First-principles data

When the trigonal Tm2O2S (0001)/cubic KCl (100) heterojunction is calculated with r²SCAN+rVV10 with HSE06 band edges (remark: 4f levels left out), the valence-band offset (Tm2O2S minus KCl) is 2.04 eV and the conduction-band offset (Tm2O2S minus KCl) is -0.422 eV.
We ran r²SCAN+rVV10 with HSE06 band edges on the cubic CdSe (111)A/hexagonal MoSe2 (0001) heterojunction and found that its valence-band offset (CdSe minus MoSe2) is 0.05 eV and its conduction-band offset (CdSe minus MoSe2) is 0.04 eV.
When the orthorhombic YAlO3 (100)/orthorhombic GdAlO3 (100) heterojunction is calculated with r²SCAN+rVV10 with HSE06 band edges (remark: 4f levels left out), the valence-band offset (YAlO3 minus GdAlO3) is -0.26 eV and the conduction-band offset (YAlO3 minus GdAlO3) is 0.26 eV.
When the cubic LaAlO3 (110)/TiO2 (110) (P42/mnm) heterojunction is calculated with r²SCAN+rVV10 with HSE06 band edges, the valence-band offset (LaAlO3 minus TiO2) is -0.127 eV and the conduction-band offset (LaAlO3 minus TiO2) is 1.37 eV.
We ran r²SCAN+rVV10 with HSE06 band edges on the B3 BeTe (110)/tetragonal AlGaAs2 (112) [zincblende (110)] heterojunction, lattice match 2 (remark: not checked against measurements) and found that its valence-band offset (BeTe minus AlGaAs2) is -0.07 eV and its conduction-band offset (BeTe minus AlGaAs2) is 0.56 eV.
We ran r²SCAN+rVV10 with HSE06 band edges on R-3m Sr3V2O8(01-12) on Cc Cu2SnS3(010) and found that its valence-band offset (Sr3V2O8 minus Cu2SnS3) is -3.52 eV and its conduction-band offset (Sr3V2O8 minus Cu2SnS3) is 1.11 eV.
We ran r²SCAN+rVV10 with HSE06 band edges on the tetragonal ZnCN2 (110)/tetragonal CuInS2 (101) heterojunction and found that its valence-band offset (ZnCN2 minus CuInS2) is -1.64 eV and its conduction-band offset (ZnCN2 minus CuInS2) is 2.09 eV.
When the triclinic Bi4O7 (100)/rhombohedral GeTe (11-20) heterojunction is calculated with r²SCAN+rVV10 with HSE06 band edges, the valence-band offset (Bi4O7 minus GeTe) is -0.857 eV and the conduction-band offset (Bi4O7 minus GeTe) is 0.528 eV.
We ran r²SCAN+rVV10 with HSE06 band edges on the orthorhombic KAuO2 (010)/orthorhombic CaNb2O4 (100) heterojunction and found that its valence-band offset (KAuO2 minus CaNb2O4) is -1.54 eV and its conduction-band offset (KAuO2 minus CaNb2O4) is -0.73 eV.
When the cubic CuBr (110)/tetragonal InGaP2 (112) [zincblende (110)] heterojunction, lattice match 2 is calculated with r²SCAN+rVV10 (remark: not checked against measurements), the valence-band offset (CuBr minus InGaP2) is 0.53 eV and the conduction-band offset (CuBr minus InGaP2) is 0.01 eV.
We ran r²SCAN+rVV10 with HSE06 band edges on the orthorhombic Mg2SiO4 (100)/tetragonal Ca4As2O (001) heterojunction and found that its valence-band offset (Mg2SiO4 minus Ca4As2O) is -4.05 eV and its conduction-band offset (Mg2SiO4 minus Ca4As2O) is 0.87 eV.
In the lab, the interface of GaAs with AlAs shows a valence band offset of 0.5 eV (in size, film, approximate value, MBE grown). We ran r²SCAN+rVV10 with dielectric-dependent hybrid r²SCAN band edges on the cubic AlAs (110)/cubic GaAs (110) heterojunction and found that its valence-band offset (AlAs minus GaAs) is -0.67 eV.